Simulation summary

Calculations on Li₂InPb in Fm3̄m with PBEsol yield a cell volume (16 atoms) of 321.9 Å³ and a volume per atom of 20.12 Å³.